| Crystal | Space group | System | Theory | Remark | Result |
|---|---|---|---|---|---|
| bilayer with LaOBr on top of GeI₂ | - | - | r2SCAN+rVV10 with HSE06 band edges | this method failed a lab check: barrier for holes | hole barrier from the lower sheet into the upper 1.66 eV |
| Zn₂SiO₅ | Imm2, no. 44 | - | r²SCAN | - | mean on site force constant (Zn) 185 N/m; mean on site force constant (Si) 760 N/m; mean on site force constant (O) 299 N/m |
| Ca₂NiAl₄Ge₂ | I4/mmm, no. 139 | - | r²SCAN | - | nearest neighbours (Ni–Al) 2.45 Å; nearest neighbours (Al–Ge) 2.70 Å; nearest neighbours (Ca–Ge) 3.00 Å |
| tetradymite-type Sb₂Te₂Se | R3̄m, no. 166 | - | r2SCAN+D3 | - | longitudinal speed of sound 3.04 km/s; transverse speed of sound 1.80 km/s; Debye temperature 181 K |
| ordered MnBr₀.₅Cl₁.₅ | C2/m, no. 12 | - | r2SCAN+U+rVV10 | - | exfoliation energy 11.7 meV/Å²; exfoliation energy 47 meV/atom; layer ionisation energy 7.01 eV; layer electron affinity 3.36 eV |
| Cs3Bi3SnS8 | R-3m | - | r2SCAN+rVV10 | - | field gradient Vzz (Cs) -16.5 ×10²¹ V/m²; field gradient's asymmetry (Cs) 0.27; quadrupole coupling size (Cs) 1.37 MHz; highest NQR line (Cs) 0.291 MHz; field gradient Vzz (Bi) -4.24 ×10²¹ V/m²; field gradient's asymmetry (Bi) 0.85 |
| orthorhombic Y₂Mo₃O₁₂ | Pbcn, no. 60 | - | r²SCAN | - | highest phonon frequency 993 cm-1; mean phonon frequency 367 cm-1; Debye temperature of the mean phonon frequency 705 K; widest phonon gap 443 cm-1; zero point energy 68.3 meV/atom; isochoric specific heat at 298 K 0.485 J/(g K) |
| Hf₃Pd₄As₄ | Pm, no. 6 | conduction-band electrons | HSE06 + spin-orbit coupling | - | highest power factor over relaxation time (300 K) 0.63 ×10¹⁰ W/(m K² s); highest power factor over relaxation time (600 K) 2.4 ×10¹⁰ W/(m K² s); highest power factor over relaxation time (900 K) 4.5 ×10¹⁰ W/(m K² s) |
| Pd (111) [Fm3̄m]/Ta₂C (0001) [P3̄m1] interface, lattice match 2 | - | - | r2SCAN+rVV10 | - | work of separation 5.67 J/m²; shortest distance across 2.47 Å; contact potential 0.305 eV |
| Ni12GeSb3 | P4/mmm | - | r²SCAN | - | states at Fermi level with spin-orbit coupling 0.77 per eV per atom |
| Zr2Zn3Ga | Fmmm | - | r²SCAN | - | formation energy -0.5 eV/atom |
| PdAsSe₄ | P2/m, no. 10 | - | r2SCAN+rVV10 | - | interband ε2 (3 eV) 17; interband ε2 (5 eV) 7.8 |